formula	space group	case	theory	remark	result
Ti4RuRh	P4/mmm	-	r²SCAN	-	volume 15.2 Å³/atom
In3O3(PO4)	R3m, No. 160	-	r²SCAN	-	bulk over shear modulus 4.56; longitudinal sound speed 5.42 km/s; transverse sound speed 2.23 km/s; mean sound speed 2.53 km/s; Debye temperature 313 K; minimum lattice thermal conductivity 0.95 W/(m K)
Ir2HfIn	I4/mmm, No. 139	-	r²SCAN	-	calculated band gap 0.00 eV
B2 TiFe	-	double counting: fixed, bands: r2scan, kelvin: 600	r²SCAN+DMFT at 600 K with a fixed double counting	-	magnetic ions' share of the states at the poorer edge of the gap by DMFT, taken as 0 if there is no gap or a wide band sets it 0.00 %
C10H12IN3	P-1	-	r²SCAN+rVV10	-	calculated band gap 1.90 eV
Cs2KTbCl6	P4/mmm, No. 123	P4/mmm order with 67% unlike pairs	PBEsol	-	density 3.276 g/cm³; mean distance to the nearest neighbour 2.904 Å
NiAl3O4(OH)4	P-1, No. 2	-	r²SCAN+U	-	density 3.78 g/cm³; energy above competing phases 19 meV/atom
glassy Ga2O3	-	In_Ga	HSE06	this method failed its lab check; a learned potential made the glass; the carrier often lies away from the defect	standard deviation over sites of the transition level above valence band (+1/0) 0.30 eV